Computed values

Calculations on InVO4 in Pnc2 (at 300 K) with r²SCAN yield a frequency below which phonons contribute 50% of κ_L of 71 1/cm and a frequency below which phonons contribute 90% of κ_L of 192 1/cm.

Calculations on Sm₂ZnS₂O₁₄Te₂ in No. 2 (at 300 K) with r²SCAN yield a frequency below which phonons contribute 50% of κ_L of 40 1/cm.

Calculations on Al8SbAs7 in F-43m (at 300 K) with r²SCAN yield a frequency below which phonons contribute 50% of κ_L of 61 1/cm and a frequency below which phonons contribute 90% of κ_L of 115 1/cm.

With r²SCAN, we obtain for AlZr₃N in No. 63 (at 600 K) a frequency below which phonons contribute 50% of κ_L of 86 1/cm and a frequency below which phonons contribute 90% of κ_L of 172 1/cm.

With r2SCAN+U, we obtain for Ca2MnZrO6 in P21/c (at 300 K) a frequency below which phonons contribute 50% of κ_L of 83 1/cm and a frequency below which phonons contribute 90% of κ_L of 253 1/cm.

With r²SCAN, we obtain for PtNa₂O₃ in No. 70 (at 300 K) a frequency below which phonons contribute 50% of κ_L of 66 1/cm and a frequency below which phonons contribute 90% of κ_L of 165 1/cm.

Calculations on MoSeS in No. 164 (at 600 K) with r2SCAN+rVV10 yield a frequency below which phonons contribute 50% of κ_L of 86 1/cm and a frequency below which phonons contribute 90% of κ_L of 145 1/cm.

Calculations on Mg₃TeO₆ in No. 148 (at 300 K) with r²SCAN yield a frequency below which phonons contribute 50% of κ_L of 82 1/cm and a frequency below which phonons contribute 90% of κ_L of 176 1/cm.

With r²SCAN, we obtain for FeMg₂SrH₈ in No. 164 (at 300 K) a frequency below which phonons contribute 50% of κ_L of 81 1/cm and a frequency below which phonons contribute 90% of κ_L of 219 1/cm.

Calculations on Al₂BaSi₂O₈ in No. 14 (at 600 K) with r²SCAN yield a frequency below which phonons contribute 50% of κ_L of 48 1/cm and a frequency below which phonons contribute 90% of κ_L of 366 1/cm.

Calculations on Ta2Co in I4/mcm (at 600 K) with r²SCAN yield a frequency below which phonons contribute 50% of κ_L of 76 1/cm and a frequency below which phonons contribute 90% of κ_L of 261 1/cm.

Calculations on Ag2P2O7 in C2/c (at 300 K) with r²SCAN yield a frequency below which phonons contribute 50% of κ_L of 43 1/cm and a frequency below which phonons contribute 90% of κ_L of 171 1/cm.

With r2SCAN+rVV10, we obtain for Sr₄SbPO in No. 107 (at 300 K) a frequency below which phonons contribute 50% of κ_L of 39 1/cm and a frequency below which phonons contribute 90% of κ_L of 208 1/cm.